{"formula": "RhAsTe", "sg": "P213", "xc": "r2SCAN", "electron Frohlich coupling": 0.263, "electron polaron binding [meV]": 7.6, "electron polaron mass [m_e]": 1.8, "hole Frohlich coupling": 0.100, "hole polaron binding [meV]": 2.9, "hole polaron mass [m_e]": 0.30}
{"formula": "AgCuHgGeSe₄", "sg": "I4̄", "xc": "the study of doping limits (r²SCAN, against HSE06's band edges)", "n-type doping limit below the conduction-band bottom [eV]": -0.25, "p-type doping limit above the valence-band top [eV]": 0.36, "lower doping limit [eV]": -0.25}